- SrCaCdAsP (space group Cmc21): r²SCAN+rVV10 modulus of the calcium nuclear quadrupole coupling e²Qq/h 1.47 MHz, highest Ca NQR frequency 0.310 MHz, principal component of the electric field gradient at the cadmium site 6.57 ×10²¹ V/m², Cd quadrupolar asymmetry parameter ηQ 0.24, principal component of the electric field gradient at the arsenic site -11.1 ×10²¹ V/m², As quadrupolar asymmetry parameter ηQ 0.02
- CaLuCuTe3 (space group #11): r²SCAN+rVV10 modulus of the lutetium nuclear quadrupole coupling e²Qq/h 192 MHz, highest Lu NQR frequency 40.3 MHz, principal component of the electric field gradient at the copper site -0.35 ×10²¹ V/m², Cu quadrupolar asymmetry parameter ηQ 0.75, modulus of the copper nuclear quadrupole coupling e²Qq/h 1.84 MHz, highest Cu NQR frequency 1.00 MHz
- MgNiO2 (space group #141): r²SCAN+U modulus of the nickel nuclear quadrupole coupling e²Qq/h 0.828 MHz, highest Ni NQR frequency 0.414 MHz, principal component of the electric field gradient at the oxygen site 3.80 ×10²¹ V/m², O quadrupolar asymmetry parameter ηQ 0.96, modulus of the oxygen nuclear quadrupole coupling e²Qq/h 2.35 MHz, highest O NQR frequency 0.626 MHz
- Cs3Dy3ZrS8 (space group R-3m): r²SCAN+rVV10 modulus of the zirconium nuclear quadrupole coupling e²Qq/h 5.57 MHz, highest Zr NQR frequency 1.67 MHz